DFT results

AgIrF6 (I-4m2)
functional: r²SCAN
volume of the conventional unit cell (16 atoms): 240.0 Å³
volume per atom: 15.00 Å³

CoBe4N (C2/m)
functional: r²SCAN
volume of the conventional unit cell: 187.7 Å³
number of atoms in the cell: 24

Mo3Al4B2 (P-3m1)
functional: r²SCAN
volume of the conventional unit cell: 123.1 Å³
number of formula units Z: 1
volume per atom: 13.68 Å³

CoMn3Ni4 (P4/mmm)
functional: MACE-MPA-0 (machine-learned potential)
remark: not the ground state
volume of the conventional unit cell (8 atoms): 93.35 Å³

NaLi3Se2 (P-4m2)
functional: LDA
volume of the conventional unit cell: 113.9 Å³
number of formula units Z: 1

SrO2 (I4/mmm)
functional: HSE
volume of the conventional unit cell (6 atoms): 83.88 Å³
volume per atom: 13.98 Å³

Al2InB3P3Sb3 (P31m)
functional: HSE
volume of the conventional unit cell (Z = 1): 240.4 Å³

Ca3TaN3 (Cmcm)
functional: MACE-MPA-0 (machine-learned potential)
volume of the conventional unit cell: 477.2 Å³
number of formula units Z: 4

SnZnO2 (P4mm)
functional: rVV10
volume of the conventional unit cell: 69.54 Å³
number of atoms in the cell: 4
volume per atom: 17.39 Å³

PtPdSi (P4/nmm)
functional: GGA-PBEsol
volume of the conventional unit cell (Z = 2): 88.65 Å³

RhPb2 (I4/mmm)
functional: r²SCAN
volume of the conventional unit cell: 143.5 Å³
number of formula units Z: 2

SmLaRh2Cu2 (Imm2)
functional: PET-OMat-S (machine-learned potential)
volume of the conventional unit cell (12 atoms): 219.0 Å³

Ti4AsInN2 (P-6m2)
functional: r²SCAN
volume of the conventional unit cell: 109.1 Å³
number of atoms in the cell: 8
volume per atom: 13.63 Å³

NaCdVO4 (Cmcm)
functional: r²SCAN
volume of the conventional unit cell: 374.4 Å³
number of formula units Z: 4

Ti10Mo6N15 (Im-3m)
functional: r²SCAN
volume of the conventional unit cell: 610.1 Å³
number of atoms in the cell: 62
volume per atom: 9.840 Å³

Al2InGaTe4 (I222)
functional: AM05
volume of the conventional unit cell (16 atoms): 454.7 Å³

Cs2InAlBrCl5 (I4mm)
functional: GGA-PBEsol
volume of the conventional unit cell: 610.5 Å³
number of formula units Z: 2

MoVC (I-42d)
functional: GGA-PBEsol
volume of the conventional unit cell: 280.6 Å³
number of formula units Z: 8
volume per atom: 11.69 Å³

CsTlF4 (P21/c)
functional: r2SCAN+rVV10
volume of the conventional unit cell: 227.3 Å³
number of atoms in the cell: 12

Ge2BiSbTe5 (Cm)
functional: GGA-PBEsol
volume of the conventional unit cell (18 atoms): 551.4 Å³
volume per atom: 30.63 Å³

chalcopyrite LiGaTe2 (I-42d)
functional: MS2
volume of the conventional unit cell: 474.6 Å³
number of formula units Z: 4
volume per atom: 29.66 Å³

SnS2 (I-42d)
functional: PET-MAD-S 1.6+D3(BJ) (machine-learned potential)
volume of the conventional unit cell: 322.2 Å³
number of formula units Z: 4

beta-FeB4O7
functional: PBE+U
volume of the conventional unit cell: 380.6 Å³
number of atoms in the cell: 48

hexagonal La2O3
functional: r²SCAN
volume of the conventional unit cell: 82.15 Å³
number of formula units Z: 1
volume per atom: 16.43 Å³

CBrN (I4mm)
functional: optB88-vdW
volume of the conventional unit cell (6 atoms): 149.4 Å³
volume per atom: 24.90 Å³

SnGe2S3 (P3m1)
functional: r²SCAN
remark: doubtful: it relaxed to a cell whose proportions differ from the given one's by over 8%
volume of the conventional unit cell (6 atoms): 136.2 Å³

HoPt2 (Fd-3m)
functional: GGA-PBEsol
volume of the conventional unit cell: 433.2 Å³
number of formula units Z: 8
volume per atom: 18.05 Å³

Ca2Pb4TeSe3S2 (Pmm2)
functional: r²SCAN
volume of the conventional unit cell: 343.3 Å³
number of formula units Z: 1

Ti3Cu2Al (Pmmn)
functional: EAM (force field)
remark: doubtful: it relaxed to a cell whose proportions differ from the given one's by over 8%
volume of the conventional unit cell (Z = 2): 187.5 Å³

BiSeI (Pnma)
functional: RPBE
remark: it relaxed far from the starting structure
volume of the conventional unit cell (12 atoms): 643.0 Å³

B3 ZnO
functional: MS2
volume of the conventional unit cell: 95.07 Å³
number of formula units Z: 4

RuRh2Al3 (Cmmm)
functional: GGA-PBE
volume of the conventional unit cell (Z = 2): 161.7 Å³